First-principles data

1. Rh₂IrO₆ in #12: DFT (r2SCAN) cell volume V 197.3 Å³, number of atoms in the cell 18
2. CdHgZnS3 in Imm2: PET-OMAD-S (machine-learned potential) volume of the conventional unit cell (Z = 2) 275.1 Å³